rhombohedral Ag6MoO8Si (space group R3, rhombohedral); PET-OMat-S (machine-learned potential); conventional cell volume (hexagonal axes) 763.0 Å³; number of formula units Z 3; volume per atom 15.90 Å³
hexagonal Al12Y (space group P6_3/m, hexagonal); DFT-r2SCAN; cell volume (26 atoms) 452.1 Å³
tetragonal In2OY4 (space group I4/mmm, tetragonal); DFT-r2SCAN; unit-cell volume (Z = 2) 352.7 Å³; volume per atom 25.19 Å³
C12H10CoN6O6 (space group P21/c); r2SCAN+rVV10; volume of the unit cell 695.1 Å³; number of atoms in the cell 70; volume per atom 9.930 Å³
tetragonal GaMoRh6 (space group P4/mmm, tetragonal); r2SCAN+D3(BJ); volume of the conventional unit cell (Z = 1) 109.7 Å³; volume per atom 13.71 Å³
monoclinic As3La6PS2 (space group C2/m, monoclinic); r2SCAN+rVV10; volume of the conventional unit cell 665.5 Å³; number of formula units Z 2; volume per atom 27.73 Å³
trigonal Fe3O6Tl (space group P312, trigonal); r2SCAN+U; unit-cell volume 147.6 Å³; number of formula units Z 1
cubic AgMg4Sc3 (space group Im-3m, cubic); DFT-r2SCAN; unit cell volume (Z = 2) 354.0 Å³
L10 FeNi (space group P4/mmm); SevenNet-l3i5 (machine-learned potential); conventional cell volume (2 atoms) 22.52 Å³
rock-salt SZr; MS0; unit cell volume (Z = 4) 142.3 Å³
orthorhombic Ge3Pb6Sn (space group Imm2, orthorhombic); DFT-r2SCAN; unit cell volume 702.7 Å³; number of formula units Z 2
rhombohedral C3Hf2NZr2 (space group R3m, rhombohedral); DFT-PBEsol; unit cell volume (hexagonal axes) 294.8 Å³; number of atoms in the cell 24; volume per atom 12.29 Å³
tetragonal BiCl6Cs2In (space group P4/mmm, tetragonal); MACE-MPA-0 (machine-learned potential); unit cell volume (10 atoms) 366.5 Å³
orthorhombic RuTi (space group Imma, orthorhombic); PET-OMat-S (machine-learned potential); conventional cell volume 118.2 Å³; number of formula units Z 4; volume per atom 14.77 Å³
monoclinic GaMg (space group C2/m, monoclinic); PET-OMat-S (machine-learned potential) (remark: doubtful: it relaxed to a cell whose proportions differ from the given one's by over 8%); unit cell volume 156.7 Å³; number of atoms in the cell 8
cubic Br6Cs2Mo (space group Fm-3m, cubic); r2SCAN+U; cell volume 1287 Å³; number of atoms in the cell 36